First-principles data

[r2SCAN] Sc4In3YTe4 (I4mm, No. 107): unit cell volume = 671.5 Å³, number of atoms in the cell = 24, volume per atom = 27.98 Å³
[PET-MAD-S 1.6 (machine-learned potential)] Cd2SiGeP3As (P1, No. 1): unit cell volume = 180.0 Å³, number of formula units Z = 1